NaLiAl$_2$Te$_4$ (I$\bar{4}$) by HSE → E$_f$ -0.83 eV/atom
CaAu$_6$Zn$_4$ (P$\bar{6}$m2) by r²SCAN → unscreened Drude plasma energy 5.65 eV, lowest principal unscreened plasma frequency 5.59 eV, plasmonic FOM (−Re ε/Im ε) at 633 nm 1.7, solar absorptance of an opaque sample 21 %, luminous transmittance of a 10 nm thick film 32 %, spectral extent of optical hyperbolicity 0.00 eV
Rb$_4$SnO$_4$ (P2$_1$2$_1$2$_1$) by r²SCAN → bulk elastic modulus 29 GPa
FeCrO$_2$Br$_2$ (Pmm2) by r²SCAN+U+rVV10 shifted to the HSE06 gap → calculated onset–gap separation (E$_{onset}$ − E$_{gap}$) 0.54 eV, photon energy at which the direct absorption coefficient reaches 10 μm⁻¹ 3.21 eV, optical absorption coefficient for vertical transitions at a wavelength of 589 nm 0.00 per μm, limiting efficiency of a 0.5-micrometre-thick solar cell based on the direct absorption spectrum 7.7 %
C$_3$H$_8$NO$_6$PZn (P2$_1$/c) by r²SCAN+rVV10 → N 2p PDOS per atom integrated over occupied states 3.9, occupied N 2p band centre relative to the VBM -6.78 eV, H 1s PDOS per atom integrated over occupied states 0.6, occupied H 1s band centre relative to the VBM -5.36 eV, Zn 3d PDOS per atom integrated over occupied states 9.9, occupied Zn 3d band centre relative to the VBM -3.84 eV
disodium disilicate (P2$_1$/c) by HSE → calculated minimum vertical gap between the valence and conduction bands 6.38 eV, calculated energy gap including spin-orbit interaction 6.38 eV
cuprous aluminum tetrabromide (P$\bar{4}$2c), vacancy on the Cu sublattice (VCu), in equilibrium with the phases into which the crystal would decompose by r²SCAN+rVV10 with HSE06 band edges (remark: further charges may be stable) → midgap formation energy -0.50 eV
HfTi$_2$Ga (Cmcm) by r²SCAN → mean atoms-in-molecules (AIM) basin volume for Hf 17.1 Å3, mean atoms-in-molecules (AIM) basin volume for Ti 15.3 Å3, mean atoms-in-molecules (AIM) basin volume for Ga 24.3 Å3
Sr$_2$Ir$_2$In$_3$Sn (Cm) by r²SCAN → resistivity × MFP, worst axis 36.1 ×10⁻¹⁶ Ω m²
Al$_4$B$_6$O$_{15}$ (R3) by r²SCAN → high-frequency dielectric constant ε$_∞$ 2.58, lowest optic-mode frequency ω$_{opt}$,min 172 cm^-1, ω$_{max}$(Γ) with LO–TO splitting 1499 cm^-1, reciprocal effective permittivity for polarons (1/ε∞ − 1/ε0) 0.204
Sc$_2$GaAl$_2$N$_5$ (R3m), on the lattice of Sc2InAl2N5 by EV93 → one-third of the trace of the high-frequency dielectric tensor 8.262, static refractive index n(0) averaged over directions 2.874
Sr$_2$Bi$_2$Te$_5$ (P$\bar{3}$m1) by r²SCAN+rVV10 → bulk elastic modulus 32 GPa
monoclinic perovskite bismuth scandium oxide, substitutional Zr on the Sc site (ZrSc), site 4e at 0 0.25 0.25, in the growth that favours it most by r²SCAN with HSE06 band edges → charge-state +1 formation energy (E$_F$ at the VB maximum) -2.21 eV, charge-state -1 formation energy (E$_F$ at the VB maximum) 4.59 eV
Ti0.75Zr0.25B2 (P6/mmm), random alloy by r²SCAN → alloy formation energy relative to the end members 35.2 meV/atom, ΔH$_{mix}$/[x(1 − x)] 0.563 eV per shared site, crystallographic density D$_x$ 4.94 g/cm3, relative volume of mixing ΔV$_{mix}$/V$_{Vegard}$ 0.7 %
NaReBr6 (C2/m) by r²SCAN+rVV10 → Re 5d PDOS per atom integrated over occupied states 5.1, occupied Re 5d band centre relative to E$_F$ -3.41 eV, Br 4p PDOS per atom integrated over occupied states 5.3, occupied Br 4p band centre relative to E$_F$ -2.27 eV
perovskite potassium metatantalate, on the r2SCAN structure by HSE (remark: on the structure from r²SCAN, of the electrons alone, at long wavelengths) → refraction index 2.13, n$_{max}$ − n$_{min}$ 0.000; vs experimental value: refractive index 2.2425 (at 589 nm)